First-principles data

Crystal  Space group  Functional  Result
CsRbSnZn  #11  DFT-r2SCAN  energy above the hull (EAH) 0.0 meV atom⁻¹; cohesive energy per atom 1.79 eV atom⁻¹; density ρ 4.02 g/cc; formation energy per atom including spin-orbit coupling -0.250 eV atom⁻¹
C13H9ClFNO  #9  r2SCAN+rVV10  energy above the hull (EAH) 274 meV atom⁻¹; cohesive energy per atom 5.22 eV atom⁻¹; density ρ 1.52 g/cc
C3H5N2NaO4S  #14  r2SCAN+rVV10  energy above the hull (EAH) 185 meV atom⁻¹; cohesive energy per atom 4.47 eV atom⁻¹; density ρ 1.96 g/cc
C6H15Cl3N3P3  #2  r2SCAN+rVV10  energy above the hull (EAH) 174 meV atom⁻¹; cohesive energy per atom 3.96 eV atom⁻¹; density ρ 1.63 g/cc
C28H30N4O14S2  #2  r2SCAN+rVV10  energy above the hull (EAH) 189 meV atom⁻¹; cohesive energy per atom 4.92 eV atom⁻¹; density ρ 1.62 g/cc
LiBaP  P-6m2  r2SCAN+rVV10  energy above the hull (EAH) 38 meV atom⁻¹; cohesive energy per atom 3.54 eV atom⁻¹; density ρ 3.87 g/cc
C18H18Cl2F4N2Pd  #2  r2SCAN+rVV10  energy above the hull (EAH) 235 meV atom⁻¹; cohesive energy per atom 4.77 eV atom⁻¹; density ρ 1.85 g/cc
LaMnSbO6  P312  r2SCAN+U  energy above the hull (EAH) 0.0 meV atom⁻¹; density ρ 5.74 g/cc; formation energy per atom including spin-orbit coupling -2.438 eV atom⁻¹
AgCl4KMn  #11  r2SCAN+U+rVV10  energy above the hull (EAH) 81 meV atom⁻¹; density ρ 3.19 g/cc
PdSnF6  R-3  DFT-r2SCAN  energy above the hull (EAH) 0.0 meV atom⁻¹; cohesive energy per atom 3.81 eV atom⁻¹; density ρ 4.99 g/cc; formation energy per atom including spin-orbit coupling -2.224 eV atom⁻¹
ordered Cd0.2Zn0.8Te  #156  r2SCAN+rVV10  energy above the hull (EAH) 18 meV atom⁻¹; cohesive energy per atom 2.57 eV atom⁻¹; density ρ 5.73 g/cc; formation energy per atom including spin-orbit coupling -0.504 eV atom⁻¹
O8RbS2V  #147  r2SCAN+U  energy above the hull (EAH) 0.0 meV atom⁻¹; density ρ 3.20 g/cc